AlPdLa in #62 by r²SCAN → unit cell volume 263.9 Å³, number of formula units Z 4, volume per atom 21.99 Å³
Ca3SrO8 in #3 by HSE → unit cell volume 159.7 Å³, number of formula units Z 1
SnAuCa in #44 by GGA-PBE → unit cell volume 295.0 Å³, number of formula units Z 4
FeReB8 in #12 by GGA-PBE → unit cell volume 159.0 Å³, number of atoms in the cell 20
IrW7 in #12 by r2SCAN+SOC → unit cell volume 251.8 Å³, number of atoms in the cell 16
RhRuHf4 in #123 by GGA-PBEsol → unit cell volume 108.8 Å³, number of atoms in the cell 6
BaSiO3 in #36 by PBE0 → unit cell volume 325.4 Å³, number of atoms in the cell 20
Pb2BaI6 in #166 by HSE06+D3 → unit cell volume (hexagonal axes) 1157 Å³, number of formula units Z 3
Mo3WS4Se4 in #156 by GFN1-xTB (tight binding) (remark: doubtful: it relaxed to a cell whose proportions differ from the given one's by over 8%) → unit cell volume 221.9 Å³, number of formula units Z 1, volume per atom 18.49 Å³
WRh2Cu in Fmmm by optB88-vdW → unit cell volume (Z = 4) 224.9 Å³
CuNi in #166 by EAM (force field) → unit cell volume (hexagonal axes) 136.3 Å³, number of formula units Z 6, volume per atom 11.35 Å³
Hg2CdMgSe4 in #121 by DFT-LDA → unit cell volume 438.8 Å³, number of atoms in the cell 16